{"compound": "LiTlTiF6", "space_group": "P312", "method": "PET-OMat-S (machine-learned potential)", "B0 [GPa]": 26}